Simulation summary

Compound  Space group  Functional  Result
rhombohedral Mg5STe4  R3m  r²SCAN  cell volume V (hexagonal axes) 939.0 Å³; number of formula units Z 3
CaCuGa2Sn  C2  r²SCAN  conventional cell volume 204.7 Å³; number of formula units Z 2